Simulation summary

r²SCAN+rVV10 gives ZrTeSeS [P21/m] an interband threshold energy E_ib of 0.57 eV, a solar absorptivity of the opaque material of 60 %, a T_vis of a 10 nm film of 41 %, a spectral width of the indefinite-permittivity range of 0.00 eV and an average interband contribution to Im(ε) in the 800–2500 nm range of 6.8.